DFT results

| Crystal | Space group | System | Method | Remark | ZPL for capture of a valence-band hole (initial charge state 0) [eV] | Franck–Condon shift for hole capture at charge 0 [eV] | avg. phonon energy (h⁺ capture at q = 0) [meV] | ΔEb (classical, nonradiative hole capture, q = 0) [eV] | Eem (radiative h⁺ capture, initial charge 0) [eV] | Full width at half maximum of the emission band at 300 K for hole capture at charge 0 [eV] |
|---|---|---|---|---|---|---|---|---|---|---|
| Pb2B2O5 | P1 | O vacancy, site 1a at 0.9 0.43 0.41 | r2SCAN with HSE06 band edges | further charges may be stable | 2.35 | 0.92 | 37 | 0.55 | 1.43 | 0.55 |